Calculated properties

Pd5ZnP(101) in P4/mmm, terminated by Pd over Pd and Pd | r2SCAN | electron work function: 4.50 eV
RuIrNi2Al4(11-20) in R-3m, 10.4 Å film | SOGGA | electron work function: 4.90 eV
SrRuO3(0001) in R-3c, terminated by SrO3 over Ru | r2SCAN | electron work function: 4.36 eV [observed: SrRuO3 (perovskite, Pnma): work function 5.2 eV]
Rh2Sn(210) in Pnma | r2SCAN+rVV10 | electron work function: 4.73 eV
GdV2O4(101) in Pnma | r2SCAN | electron work function: 2.92 eV
ScTeSe4 in C2/m, sheet, 1 layer | r2SCAN+D3(BJ) | electron work function: 6.12 eV
Rh5CuIn6(01-13) in P-3m1 | r2SCAN+rVV10 | electron work function: 4.60 eV
CaRhSn2(100) in Cmcm, terminated by CaRhSn2 over CaRhSn2 | r2SCAN | electron work function: 4.01 eV
Pd8Ge(110) in I4/mmm, terminated by Pd2Ge over 3 Pd | r2SCAN | electron work function: 4.70 eV
GeTe2(001) in C2/c, terminated by Ge over Te | r2SCAN+rVV10 | electron work function: 5.22 eV
CaIrO3 in Cmcm, (011) surface, ending in 2 O over O | r2SCAN | electron work function: 4.92 eV
Y3Co11B4(0001) in P6/mmm, terminated by 3 Co over YB2, 3 Co and YB2 | r2SCAN | electron work function: 4.56 eV